First-principles data

Within LAK, PdIn (Pm-3m) (+2.25% uniaxial strain along [111]) is found to have a volume per atom of 19 Å³ per atom.

Within HSE06 with spin–orbit coupling, hole-type charge carriers in Sr2Bi2O5 (No. 62) is found to have a thermopower at 600 K for a doping level of 1e+18 cm⁻³ of 704 μV K⁻¹, a thermopower at 600 K for a doping level of 1e+19 cm⁻³ of 505 μV K⁻¹, a thermopower at 600 K for a doping level of 1e+20 cm⁻³ of 309 μV K⁻¹ and a thermopower at 600 K for a doping level of 1e+21 cm⁻³ of 135 μV K⁻¹.